{"formula": "Mn4AlSiC2", "sg": "P-6m2", "xc": "DFT (r2SCAN)", "imaginary part of the interband dielectric function at 3 eV": 15, "imaginary part of the interband dielectric function at 5 eV": 13}